{"compound": "Sc2MnCuGe4", "space_group": "Amm2", "method": "PBEsol+DMFT", "Sommerfeld parameter γ [mJ/(mol K²)]": 27.344}
{"compound": "AlGd2Rh3", "space_group": "R-3m", "method": "PBEsol+DMFT", "Sommerfeld parameter γ [mJ/(mol K²)]": 5.874}
{"compound": "CuIn3Mg3Ni2", "space_group": "P-62m", "method": "PBEsol+DMFT", "Sommerfeld parameter γ [mJ/(mol K²)]": 7.056}
{"compound": "BiNiSe", "space_group": "Pmn2_1", "method": "PBEsol+DMFT", "Sommerfeld parameter γ [mJ/(mol K²)]": 6.411}